Computed values

| compound | symmetry | functional | result | measured |
|---|---|---|---|---|
| triclinic CuMn2(PO4)3 | P-1, #2 | r²SCAN+U shifted to the HSE06 gap | refractive index (589 nm, 51° from c) 1.97; principal refractive index at 589 nm (17° from b) 2.05; refractive index at 589 nm in a direction 29° from the a axis 2.10 | - |
| triclinic La(H2PO2)3 | P-1, #2 | r²SCAN shifted to the HSE06 gap | principal refractive index at 589 nm (42° from b) 1.64; refractive index (589 nm, 45° from c) 1.66; refractive index at 589 nm in a direction 46° from the a axis 1.66 | - |
| monoclinic C7H7N5S | C2/c, #15 | r²SCAN+rVV10 shifted to the HSE06 gap | refractive index at 589 nm in a direction 30° from the a axis 1.60; refractive index at 589 nm for light polarized along b 2.03; refractive index (589 nm, 24° from c) 2.25 | - |
| monoclinic Tl2MnHf2S6 | C2/m, #12 | r²SCAN shifted to the HSE06 gap | refractive index at 589 nm in a direction 29° from the a axis 2.93; principal refractive index at 589 nm (5° from b) 3.00; refractive index (589 nm, 45° from c) 3.02 | - |
| monoclinic MoO3 | Pc, #7 | r²SCAN shifted to the HSE06 gap | refractive index at 589 nm normal to the bc plane 2.22; index of refraction along c at a wavelength of 589 nm 2.56; refractive index at 589 nm for light polarized along b 2.57 | MoO3 (Pnma): refractive index 2.3 |
| hexagonal BaIn2P2 | P63/mmc, #194 | r²SCAN+rVV10 shifted to the HSE06 gap | index of refraction at 589 nm for light polarized perpendicular to the c-axis 3.84; index of refraction along c at a wavelength of 589 nm 4.43 | - |
| tetragonal Cu2CrSiS4 | I-42m, #121 | r²SCAN shifted to the HSE06 gap | index of refraction at 589 nm for light polarized perpendicular to the c-axis 2.48; index of refraction along c at a wavelength of 589 nm 3.13 | - |
| RbFeBr4 | P21/m | r²SCAN+U+rVV10 shifted to the HSE06 gap | refractive index (589 nm, 40° from c) 1.87; refractive index at 589 nm for light polarized along b 1.88; refractive index at 589 nm in a direction 50° from the a axis 1.90 | - |